r2SCAN predicts that Hf$_5$Ru$_6$Al (Immm) has a mean atomic volume of 16.3 A^3/atom.
PBEsol gives a Cl$_{O}$ center (site 1 of 2) in Na$_5$NpO$_6$ (C2/m) (1 in 18) a net spin magnetic moment per cell of 1 μ_B and a largest single-site spin moment (m$_{max}$) of 0.700 μ_B.
r²SCAN+rVV10 gives 1T-platinum ditelluride a layer exfoliation energy of 26.54 meV/Å^2.
PBEsol gives LiLuTe2 (R-3m) an electron band mass of 0.35 m_e.